{"compound": "Ba2SrSnSe4 (001) surface", "space_group": "P2/m, no. 10", "system": "terminated by a half-occupied layer of BaSn, with 2 Se beneath, from the bulk band edges", "method": "r2SCAN+rVV10", "surface ionisation energy [eV]": 3.20}
{"compound": "Pb2Sn2SeTe3 (100) surface", "space_group": "C2/m, no. 12", "system": "slab thickness = 14.5 Å", "method": "LDA", "surface ionisation energy [eV]": 5.07}